Calculated properties

compound & space group & functional & remark & result \\
\hline
In2GaSe2S & Cm & PET-OMat-S+D3(BJ) (machine-learned potential) & - & volume of the conventional unit cell 643.7 Å³; number of atoms in the cell 24 \\
Al₂PSb & R3m, No. 160 & r2SCAN meta-GGA & - & unit-cell volume (hexagonal axes) 297.0 Å³; number of formula units Z 3; volume per atom 24.75 Å³ \\
LiMgPO₄ & Pna2₁, No. 33 & r2SCAN+rVV10 & - & conventional cell volume (28 atoms) 332.6 Å³ \\
HfReSn₂S₈ & C2/m, No. 12 & r2SCAN meta-GGA & - & unit cell volume 552.5 Å³; number of atoms in the cell 24 \\
fluorite-type SiO₂ & - & DFT (PBE) & - & conventional cell volume 95.74 Å³; number of formula units Z 4 \\
PtCu₂Al₃ & P4/mmm, No. 123 & DFT (PBEsol) & - & unit cell volume (Z = 1) 80.66 Å³ \\
Hf3Zr3GaSb2 & P-62m & HSE06 hybrid DFT & - & conventional cell volume 193.0 Å³; number of formula units Z 1 \\
Ba₄CaTe₅ & R-3m, No. 166 & DFT-LDA & - & cell volume V (hexagonal axes) 1150 Å³; number of formula units Z 3 \\
TiNb₃C₂N₂ & P4/mmm, No. 123 & r2SCAN-L & - & conventional cell volume (Z = 1) 86.12 Å³; volume per atom 10.76 Å³ \\
InAl3As4 & P-43m & PET-MAD-S 1.6 (machine-learned potential) & - & unit cell volume (8 atoms) 193.5 Å³ \\
ZrTe₂ & P-3m1, No. 164 & r2SCAN+rVV10 & - & unit cell volume (Z = 1) 93.07 Å³ \\
Ba₈ZnNi₇F₃₂ & P1, No. 1 & r2SCAN+U & - & unit cell volume 701.3 Å³; number of formula units Z 1 \\
NbN & Fm-3m, No. 225 & DFT (PBEsol) & - & unit cell volume 83.92 Å³; number of atoms in the cell 8 \\
ordered CdS₀.₈Te₀.₂ & I-4m2, No. 119 & r2SCAN meta-GGA & - & conventional cell volume 543.2 Å³; number of atoms in the cell 20; volume per atom 27.16 Å³ \\
Y₄AlN₃ & P6₃/mmc, No. 194 & r2SCAN meta-GGA & - & unit cell volume (16 atoms) 279.5 Å³ \\
KBC & P6₃/mmc, No. 194 & SevenNet-0 (machine-learned potential) & doubtful: it relaxed to a cell whose proportions differ from the given one's by over 8% & volume of the conventional unit cell (Z = 2) 77.29 Å³ \\